r²SCAN with HSE06 band edges gives C_N in ZnGaON (space group Pca21, #29) a zero phonon line (hole capture at charge -1) of 1.43 eV, a relaxation energy (hole capture at charge -1) of 0.48 eV, a mean phonon energy (hole capture at charge -1) of 48 meV, a lower bound on the Huang Rhys factor (hole capture at charge -1) of 9.9, a classical barrier to nonradiative capture (hole capture at charge -1) of 0.47 eV and an emission peak if radiative (hole capture at charge -1) of 0.95 eV. PBEsol gives NiCu8 (space group I4/mmm, #139) (remark: without LO-TO splitting) a highest zone-center phonon frequency of 241 cm-1. HSE06 predicts that O substituting for N (next to 4 Al and 2 Ga) in Ga2Al5N7 (space group C2/m) (1 in 21) has a calculated widest gap near the Fermi level of 4.049 eV and a calculated gap between filled and empty levels of 0.000 eV. r2SCAN gives Ag2Au3 (space group C2/m) a field gradient Vzz (Ag) of -2.27 ×10²¹ V/m² and a field gradient's asymmetry (Ag) of 0.97. HSEsol gives tetragonal beta-Bi2O3 (ε_[110] = +1%, uniaxial) a calculated smallest direct gap of 2.747 eV. When unstrained Bi2O3 (β, tetragonal, P-421c) is measured, the band gap is 2.58 eV. PBEsol0 gives NaCl-type MgSe a calculated band gap of 3.28 eV. In the lab, MgSe (zincblende, F-43m) shows a band gap of 4.0 eV. r2SCAN predicts that CoPt9In2 (space group P4/mmm, #123) has a quadrupole coupling size (In) of 18.6 MHz and a highest NQR line (In) of 3.10 MHz. r2SCAN predicts that spinel Er2CdS4 (remark: 4f levels left out) has a calculated least direct gap of 1.58 eV. In experiments on it, the band gap is 1.8 eV (spinel). PBEsol predicts that ScMnNiPt (space group F-43m, #216) has a volume of 14.8 Å³/atom. r2SCAN gives Pt8Zn (space group I4/mmm, #139) an elastic constant (C11) of 375 GPa, an elastic constant (C12) of 177 GPa, an elastic constant (C13) of 221 GPa, an elastic constant (C33) of 331 GPa, an elastic constant (C44) of 97.0 GPa and an elastic constant (C66) of 58.5 GPa. TM predicts that GaAl4N2P3 (space group I-4m2, #119) has a formation energy of -0.61 eV/atom. r²SCAN+rVV10 gives C18H24CuN12O10V2 (space group P-1, #2) a field gradient Vzz (Cu) of -9.67 ×10²¹ V/m², a field gradient's asymmetry (Cu) of 0.04, a quadrupole coupling size (Cu) of 51.4 MHz, a highest NQR line (Cu) of 25.7 MHz, a field gradient Vzz (V) of 5.08 ×10²¹ V/m² and a field gradient's asymmetry (V) of 0.92.